DFT results

* orthorhombic Sr3SiO(100) grown on tetragonal AlGaAs2(100) [zincblende (110)]: r2SCAN+rVV10 with HSE06 band edges valence-band offset (film minus the substrate) 1.42 eV, conduction-band offset (film minus the substrate) 0.354 eV
* Ca6Mg5Sn (Cmmm, no. 65): DFT (r2SCAN) shortest Ca–Mg distance 3.34 Å, shortest Ca–Sn distance 3.34 Å
* MoTa2Te6 (C2/m, no. 12): r2SCAN+rVV10 enthalpy of formation -0.36 eV per atom
* Ge2Ni2Sr (I4/mmm, no. 139): DFT (r2SCAN) size of the Ni NMR quadrupolar coupling CQ 1.62 MHz, max. NQR freq. (Ni) 0.811 MHz, principal EFG component Vzz at the Ge site 9.97 ×10²¹ V/m², Ge-site field-gradient asymmetry parameter 0.00, size of the Ge NMR quadrupolar coupling CQ 47.2 MHz, max. NQR freq. (Ge) 7.87 MHz